Calculated properties

Within SCAN+rVV10, Ag4KCsRb2Se4 in C2/m is found to have a unit-cell volume (24 atoms) of 700.6 Å³ and a volume per atom of 29.19 Å³.
InMnVCl6 in P312 was studied in r²SCAN, where its volume of the conventional unit cell (9 atoms) equals 224.6 Å³.